Calculated properties

formula  symmetry  functional  result
MoPdPt  Pmmm, orthorhombic  r2SCAN meta-GGA  electrons per atom (filled shells, Mo 4d) 5.1; band centre from the Fermi level (filled shells, Mo 4d) -2.94 eV; electrons per atom (filled shells, Pd 4d) 9.1; band centre from the Fermi level (filled shells, Pd 4d) -3.69 eV; electrons per atom (filled shells, Pt 5d) 8.8; band centre from the Fermi level (filled shells, Pt 5d) -4.03 eV
TiTa₄S₈  P6₃/mmc, hexagonal  r2SCAN meta-GGA  electrons per atom (filled shells, Ti 3d) 2.7; band centre from the Fermi level (filled shells, Ti 3d) -2.82 eV; electrons per atom (filled shells, Ta 5d) 4.0; electrons per atom (filled shells, S 3p) 4.5; band centre from the Fermi level (filled shells, S 3p) -4.15 eV
Sc₂OsTl  P4/mmm, tetragonal  r2SCAN meta-GGA  electrons per atom (filled shells, Sc 3d) 1.8; band centre from the Fermi level (filled shells, Sc 3d) -2.15 eV; electrons per atom (filled shells, Os 5d) 7.1; band centre from the Fermi level (filled shells, Os 5d) -2.28 eV; electrons per atom (filled shells, Tl 6s) 1.4; band centre from the Fermi level (filled shells, Tl 6s) -7.06 eV
Y₄Fe₃In₁₆  P4/mmm, tetragonal  r2SCAN meta-GGA  electrons per atom (filled shells, In 5p) 2.1; band centre from the Fermi level (filled shells, In 5p) -3.30 eV
RbCrVS₃  P2₁/m, monoclinic  r2SCAN meta-GGA  electrons per atom (filled shells, Rb 4p) 6.0; band centre from the valence band top (filled shells, Rb 4p) -11.84 eV; electrons per atom (filled shells, Cr 3d) 4.9; band centre from the valence band top (filled shells, Cr 3d) -2.12 eV; electrons per atom (filled shells, V 3d) 3.8; band centre from the valence band top (filled shells, V 3d) -2.42 eV
Mn₂Pd₃Ge  C2/m, monoclinic  r2SCAN meta-GGA  electrons per atom (filled shells, Ge 4p) 3.1; band centre from the Fermi level (filled shells, Ge 4p) -4.04 eV
Ti₂Cr₄Zn₃C₃  C2/c, monoclinic  r2SCAN meta-GGA  electrons per atom (filled shells, C 2p) 3.3; band centre from the Fermi level (filled shells, C 2p) -4.36 eV
RhIrCuGa  F4̄3m, cubic  r2SCAN meta-GGA  electrons per atom (filled shells, Ga 4s) 1.2; band centre from the Fermi level (filled shells, Ga 4s) -7.36 eV; electrons per atom (filled shells, Ga 4p) 2.3; band centre from the Fermi level (filled shells, Ga 4p) -4.12 eV